Q: What does r2SCAN meta-GGA give for La3IrIn3Ge2 in P-62m, no. 189?
A: The σ_abs/V for a small spherical nanoparticle in water at λ = 400–700 nm is 10 μm²/μm³ and the σ_abs/V for a small spherical nanoparticle in water at λ = 700–1350 nm is 3.0 μm²/μm³.

Task: estimate the r2SCAN meta-GGA result for Ca2NiPd3Ge4 in P-4m2, no. 115.
Answer: σ_abs/V for a small spherical nanoparticle in water at λ = 400–700 nm 33 μm²/μm³ and σ_abs/V for a small spherical nanoparticle in water at λ = 700–1350 nm 4.0 μm²/μm³

Q: What does r2SCAN meta-GGA give for Ag3Sn4 in C2/m, no. 12?
A: The σ_abs/V for a small spherical nanoparticle in water at λ = 400–700 nm is 12 μm²/μm³ and the σ_abs/V for a small spherical nanoparticle in water at λ = 700–1350 nm is 2.2 μm²/μm³.